We ran r2SCAN on Mn4As3P (space group Pmm2) and found that its n(P 3p) per atom summed over filled states is 4.0 and its occupied P 3p band center relative to the Fermi level is -3.84 eV.
When CaMg11Zn (space group C2/m) is calculated with r2SCAN, the bulk modulus B is 39 GPa.
When MgHfPdZn (space group F-43m) is calculated with r2SCAN, the bare plasma frequency ωpl is 4.59 eV, the r.m.s. Fermi speed is 5.32 ×10⁵ m/s and the resistivity–mean free path product (ρλ) is 13.6 ×10⁻¹⁶ Ω m².
We ran r²SCAN with HSE06 band edges on Zr2Cu on β-Ga2O3(001) (remark: this method failed its lab check) and found that its n-SBH is -0.13 eV and its p-SBH is 4.32 eV.